Computed values

r2SCAN gives LuSeO3Cl in Pnma, #62 an rms atomic displacement of lutetium per Cartesian direction at 0 K of 0.032 angstrom, an rms atomic displacement of selenium per Cartesian direction at 0 K of 0.040 angstrom, an rms atomic displacement of chlorine per Cartesian direction at 0 K of 0.064 angstrom and an rms atomic displacement of oxygen per Cartesian direction at 0 K of 0.064 angstrom.
r2SCAN predicts that YMg3Ag2 in P6/mmm has an average atomic basin volume of yttrium from Bader analysis of 20.6 Å^3, an average atomic basin volume of magnesium from Bader analysis of 9.6 Å^3 and an average atomic basin volume of silver from Bader analysis of 40.2 Å^3.
r2SCAN+U+rVV10 predicts that TiK2RbCl6 in P1, #1 has a Bader partial charge averaged over Rb sites of 0.86 e, a Bader partial charge averaged over K sites of 0.88 e, a Bader partial charge averaged over Ti sites of 1.95 e and a Bader partial charge averaged over Cl sites of -0.76 e.
r2SCAN predicts that Ru4TaTi5 in P4/mmm, #123 has a calculated electronic band gap Eg with SOC included of 0.00 eV.
r2SCAN+rVV10 gives o-silicon diphosphide in Pbam, #55 a formation energy from the elements of -0.15 eV atom⁻¹.
vdW-DF3-opt1 gives AuF3 (gold(III) fluoride) in R-3m, #166 a volume per atom of 17.9 Å³/atom.
r2SCAN predicts that Ga2Zn4Ti3 in C2/m, #12 has a L* of 72, a CIE 1976 a* coordinate of 4, a CIE 1976 b* coordinate of 4 and a chroma in the CIE L*a*b* colour space of 6.
r2SCAN predicts that Pd2BaAs2 in P4/mmm, #123 has an electron-phonon resistivity at 300 K of 28.2 μΩ cm.
r2SCAN gives Sn4CuPdBa2 in Amm2, #38 a reflectivity at 450 nm of 41 %, a reflectivity at 550 nm of 46 %, a reflectivity at 633 nm of 47 % and a reflectivity at 650 nm of 48 %.
r2SCAN predicts that NpRhBa2S6 in C2/m, #12 has a formation energy from the elements of -1.68 eV atom⁻¹.
HSE06 with spin–orbit coupling predicts that PtSe in P4_2/mmc, #131 has a Seebeck coefficient at zero doping and T = 600 K of 119 uV/K and a Seebeck coefficient at zero doping and T = 900 K of 26 uV/K.
r2SCAN predicts that Zn2Ag2La3 in Immm, #71 has a La-5d N(EF) per eV per La atom of 1.21, a La-4f N(EF) per eV per La atom of 0.13, an Ag-4d N(EF) per eV per Ag atom of 0.054 and a Zn-3d N(EF) per eV per Zn atom of 0.010.
r2SCAN with spin–orbit coupling gives FeTaB3 in Cmcm, #63 an orbital moment per Fe atom for M ∥ [1 0.03 0] of 0.044 μB, a m_orb(Ta) for M ∥ c of 0.001 μB and a m_orb(Fe) for M ∥ c of 0.039 μB.
r2SCAN predicts that CaGaH5 in P21 (remark: doubtful) has a mean NN distance of 1.802 angstrom and a shortest center-to-vertex distance in the H coordination polyhedron of 1.556 angstrom.
r2SCAN+U predicts that HfV3O9 in Cc has a hole mass along an axis tilted 9° from [10−1] of 7.3 m_e, a hole effective mass along the b axis of 8.9 m_e and a hole mass along an axis tilted 14° from [101] of 10 m_e.
r2SCAN predicts that VO2F (vanadium dioxyfluoride) in P1, #1 has an energy separation between the two highest valence bands of 0.12 eV.